DFT results

SrHI3O9 (P2_1/c)
functional: PBEsol
b: 15.984 Å
c-axis lattice parameter: 7.308 Å
beta: 93.10 deg